Crystal  Symmetry  Method  Site-resolved spin magnetic moment of V [μB]
D022 VAl3  I4/mmm  AM05  0.00